r2SCAN predicts that Eu(SO<sub>4</sub>)Cl (space group P2<sub>1</sub>/c, No. 14) has an average net Bader charge per Eu atom of 2.18 e, an average net Bader charge per S atom of 4.13 e, an average net Bader charge per Cl atom of -0.64 e and an average net Bader charge per O atom of -1.42 e.